Calculated properties

Formula & Symmetry & Theory & Remark & Result \\
\hline
RbLiI₂ & No. 63 & HSE06 & - & unit-cell volume 650.1 Å³; number of formula units Z 4; volume per atom 40.63 Å³ \\
blue vitriol (CuSO₄·5H₂O) & - & RPBE & it relaxed far from the starting structure & unit-cell volume (Z = 2) 473.8 Å³; volume per atom 11.28 Å³ \\
RaY2Mn2O7 & I4/mmm & r²SCAN+U & - & cell volume (24 atoms) 307.2 Å³ \\
CsSrBr₃ & No. 62 & LAK & - & unit-cell volume (Z = 4) 776.6 Å³; volume per atom 38.83 Å³ \\